Calculated properties

Q: What does r²SCAN give for Al₂CaLa (Fm3̄m)?
A: The electron mean free path λ (300 K) is 3.250 nm.